First-principles data

When tetragonal La$_{2}$NiSiTe$_{6}$ in P4/mmm is calculated with PBEsol, the volume of the conventional unit cell (Z = 1) is 275.2 Å³. When cubic ordered Ba$_{0.5}$Sr$_{0.5}$ in Fd$\bar{3}$m is calculated with r2SCAN-L, the unit-cell volume (16 atoms) is 937.5 Å³. We ran PET-OMAD-S (machine-learned potential) on trigonal ordered HgS$_{0.25}$Se$_{0.5}$Te$_{0.25}$ in P3m1 and found that its volume of the conventional unit cell (8 atoms) is 234.5 Å³. When Li3V(PO4)2 in C2/m is calculated with r2SCAN+U, the unit cell volume is 269.9 Å³ and the number of formula units Z is 2. When monoclinic Nb$_{2}$W$_{5}$Mo$_{5}$ in C2/m is calculated with r2SCAN, the cell volume V is 385.7 Å³ and the number of formula units Z is 2. We ran r2SCAN+rVV10 on monoclinic RbKCuVSe$_{4}$ in P2/c and found that its unit cell volume (16 atoms) is 431.0 Å³. We ran PBEsol on tetragonal Ge$_{3}$Si in P$\bar{4}$m2 and found that its unit cell volume is 87.94 Å³ and its number of formula units Z is 1. When full-Heusler MnCo$_{2}$Al is calculated with HSE06 (remark: doubtful), the cell volume is 214.9 Å³ and the number of atoms in the cell is 16.